Calculations on Rb2MnF5 [#123] with DFT-PBEsol (remark: not the ground state) yield a unit cell volume of 149.3 Å³, a number of formula units Z of 1 and a volume per atom of 18.66 Å³.

With DFT-PBEsol, we obtain for ZrNiGe [Pnma] a volume of the conventional unit cell of 182.7 Å³ and a number of atoms in the cell of 12.